Simulation summary

crystal  symmetry  case  theory  remark  result
tetragonal AgRhLa2C  P4/mmm  -  r²SCAN  -  R(450 nm) 48 %; R(550 nm) 58 %; R(633 nm) 55 %; R(650 nm) 54 %
rhombohedral Lu4Ca3O9  R32  -  r²SCAN  -  density 6.95 g/cm3; formation energy with respect to competing phases 115 meV per atom; cohesive energy 6.58 eV per atom
monoclinic Ce2AtBr5  Pm  -  r2SCAN+U  -  E_above_hull 9 meV per atom; density 5.24 g/cm3
orthorhombic cobalt digermanide (CoGe2)  Cmce  at a temperature of 300 K  r²SCAN  -  percentage ratio of third-order to harmonic forces under classical thermal sampling 18; percentage of the inverse lifetime of heat-carrying phonons due to four-phonon collisions 5; percentage of κ_lat carried by phonon coherences 5
rhombohedral NiBaSi2  R-3m  -  r²SCAN  -  ε_1 at 633 nm 3.5; imaginary part of the relative permittivity at 633 nm 8.5
BiScS3  P21/m  at 300 K  r2SCAN+rVV10  -  phononic part of the thermal conductivity 3.0 W/(m·K); lattice thermal conductivity without isotope scattering 3.0 W/(m·K); lattice thermal conductivity at a crystallite size of 100 nm 2.0 W/(m·K); lattice thermal diffusivity α_L 2.0 mm²/s; volumetric heat capacity at constant volume 1.52 MJ/(m³ K); anharmonic phonon linewidth as a percentage of phonon frequency (weighted by heat capacity) 2.3
orthorhombic Sr3SiO  Imma  -  r2SCAN+rVV10  -  hydrostatic pressure coefficient of the energy gap -35.3 meV/GPa; theoretical band gap volume deformation potential 1.86 eV; theoretical V(∂E_g^dir/∂V) 1.86 eV; bulk modulus 52.8 GPa
Y6SnTe3S2  C2/m  -  r2SCAN+rVV10  metallic, and in good metals electrons carry most of the heat  ratio of bulk modulus to shear modulus 1.71; longitudinal elastic wave velocity (v_l) 4.73 km s⁻¹; transverse acoustic velocity 2.71 km s⁻¹; Debye sound velocity v_D 3.01 km s⁻¹; Debye characteristic temperature 301 K; κ_L,min 0.64 W/(m·K)
monoclinic Sn2UNa2S6  C2/m  -  r2SCAN+rVV10  -  E_above_hull 90 meV per atom; cohesive energy 4.13 eV per atom; density 4.37 g/cm3; spin-orbit-corrected formation energy per atom -1.083 eV per atom
monoclinic TlK2SeS  P21/m  -  r2SCAN+rVV10  -  DOS at the Fermi level (SOC included) 0.10 per eV per atom
hexagonal Sn3NbLa  P63/mmc  -  r²SCAN  -  density of states at the Fermi level 0.33 per eV per atom
monoclinic AlPt2Y2  C2/c  -  r²SCAN  -  density of states at the Fermi level 0.66 per eV per atom
tetragonal MoMg2O4  P4122  at a temperature of 300 K  r2SCAN+U  -  percentage ratio of third-order to harmonic forces under classical thermal sampling 16; percentage of the inverse lifetime of heat-carrying phonons due to four-phonon collisions 2; percentage of κ_lat carried by phonon coherences 4
Mg2HfPd3  Cmmm  -  r²SCAN  -  worst-axis resistivity scaling figure of merit ρ_0 × λ 12.9 ×10⁻¹⁶ Ω m²
Sc5Pd4In  P4/mmm  -  r²SCAN  -  Sc 3d orbital occupancy per atom 1.8; normalized first moment of the occupied Sc 3d projected density of states about E_F -2.31 eV; Pd 4d orbital occupancy per atom 9.3; normalized first moment of the occupied Pd 4d projected density of states about E_F -3.71 eV; In 5s orbital occupancy per atom 1.2; normalized first moment of the occupied In 5s projected density of states about E_F -5.93 eV
orthorhombic calcium metagermanate (CaGeO3)  Cmcm  atoms: as cut  G0W0@r2SCAN  -  theoretical electronic energy gap E_g in the G0W0 approximation 5.34 eV